DFT results

ordered Mg0.8Zn0.2Se [#160]
functional: AMSET without the carriers' screening of phonons (r2SCAN's bands fitted to HSE06's, with spin-orbit coupling)
ratio of POP to total scattering rate for electrons in the pristine crystal at T = 600 K: 95 %
AMSET n-type PF_best/PF_worst at 600 K and the optimal doping for the best axis: 3.9
maximum n-type power factor along the best axis at 600 K (AMSET): 3.3 μW/(cm K²)
n-type electrical conductivity from AMSET at a carrier density of 10¹⁹ cm⁻³ and T = 600 K: 71 S/cm
AMSET carrier mobility at an n-type doping level of 10¹⁹ cm⁻³ and T = 600 K: 45 cm² V⁻¹ s⁻¹